Calculated properties

In2PdTi (space group Cmcm) by r2SCAN meta-GGA → cell volume (Z = 4) 312.8 Å³, volume per atom 19.55 Å³